Mg2CrNb2O8 (C2/c) / r²SCAN+U / magnetic moment 0.00 Bohr magnetons per atom
Fe2Rh3 (C2/m) / r²SCAN / magnetic moment 0.00 Bohr magnetons per atom
BaY2CoO5 (Pnma) / r²SCAN+U / magnetic moment 0.00 Bohr magnetons per atom
γ-S3O9 (Pna21) / r²SCAN+rVV10 / magnetic moment 0.00 Bohr magnetons per atom
CuF3 (C2/m), (001)-plane biaxial strain: -2.4% / rVV10 / magnetic moment 0.50 Bohr magnetons per atom
HgCdPI (Pmma) / r²SCAN+rVV10 / magnetic moment 0.00 Bohr magnetons per atom
Cs3Cu2HgF9 (P-3m1) / r²SCAN / magnetic moment 0.13 Bohr magnetons per atom
Cs2IrFCl5 (I4mm), (100) facet, 10.7-Å-thick slab / GGA-PBEsol / magnetic moment 0.11 Bohr magnetons per atom